Calculated properties

Ca3Bi2O7 in No. 36 | r2SCAN | unit-cell volume (Z = 4): 708.5 Å³ | volume per atom: 14.76 Å³
B1 SrS | PBE | unit-cell volume: 222.1 Å³ | number of atoms in the cell: 8
AgTi4SnC2 in No. 187 | PET-OMat-S (machine-learned potential) | unit-cell volume (Z = 1): 117.5 Å³ | volume per atom: 14.68 Å³
HfSi4C4Sn in No. 8 | GAM | unit-cell volume: 270.8 Å³ | number of formula units Z: 2 | volume per atom: 13.54 Å³
InAlAs2 in Amm2 | PBEsol | unit-cell volume (8 atoms): 163.8 Å³
MoWN4 in No. 25 | MS1 | unit-cell volume: 57.27 Å³ | number of formula units Z: 1 | volume per atom: 9.545 Å³
Cs3LiBr4 in Pm-3m | PBEsol | unit-cell volume (8 atoms): 341.5 Å³
InSbSSe2 in No. 156 | PET-OMat-S+D3(BJ) (machine-learned potential) | unit-cell volume: 124.5 Å³ | number of formula units Z: 1 | volume per atom: 24.91 Å³
AlCrTaO6 in No. 102 | r2SCAN+U | unit-cell volume: 180.2 Å³ | number of atoms in the cell: 18
YMnSbO in P4/nmm | r2SCAN+rVV10 | unit-cell volume (Z = 2): 154.1 Å³
Cu23PdO24 in No. 2 | r2SCAN+U | unit-cell volume (48 atoms): 520.8 Å³
Cu2CdI4 in No. 42 | PBEsol | unit-cell volume: 891.1 Å³ | number of formula units Z: 4